According to HSE06, HgMnCl$_{4}$ in R$\bar{3}$m has a calculated min. direct gap of 3.43 eV and a calculated electronic band gap E$_{g}$ with SOC included of 3.42 eV.

At the r2SCAN level, Sr$_{5}$H(PO$_{4}$)$_{3}$ in P6$_{3}$/m shows a calculated min. direct gap of 4.98 eV.

According to r2SCAN+rVV10, SrCdGeCl$_{6}$ in P4$_{2}$nm has a calculated min. direct gap of 3.49 eV.

According to r2SCANh, T′-Nd2CuO4 in I4/mmm (on the r2SCAN+U structure) (remark: 4f levels left out) has a calculated min. direct gap of 2.10 eV.

According to HSE06, RbSrBiCl$_{6}$ in P$\bar{3}$1c has a calculated min. direct gap of 5.36 eV, a calculated electronic band gap E$_{g}$ with SOC included of 4.05 eV and a calculated lowest direct bandgap including spin-orbit interaction of 4.07 eV.

According to HSE06, As2SeS2 in P21/c has a calculated min. direct gap of 1.92 eV and a calculated electronic band gap E$_{g}$ with SOC included of 1.79 eV. As measured, As2SeS2 (amorphous) has an optical gap of 1.79 eV (298 K, photon energy where absorption coefficient is about 8 cm-1, optical transmission).

According to HSE06, TbDyI$_{6}$ in C2 (remark: 4f levels left out) has a calculated min. direct gap of 3.51 eV, a calculated electronic band gap E$_{g}$ with SOC included of 3.18 eV and a calculated lowest direct bandgap including spin-orbit interaction of 3.37 eV.

According to r2SCAN+rVV10, AgSn$_{2}$TeS$_{3}$ in R$\bar{3}$m has a calculated min. direct gap of 0.60 eV and a calculated electronic band gap E$_{g}$ with SOC included of 0.12 eV.

At the HSE06 level, LaMoO$_{4}$ in C2/c shows a calculated min. direct gap of 1.45 eV.

At the r2SCAN level, CsAlBP$_{2}$O$_{8}$(OH) in P2$_{1}$/c shows a calculated min. direct gap of 6.04 eV.

At the HSE06 level, C$_{4}$H$_{4}$ClN$_{3}$ in P2$_{1}$/c shows a calculated min. direct gap of 3.42 eV and a calculated electronic band gap E$_{g}$ with SOC included of 3.42 eV.

At the HSE06 level, Ba2NbN3 in Cmce shows a calculated min. direct gap of 2.90 eV and a calculated electronic band gap E$_{g}$ with SOC included of 2.90 eV.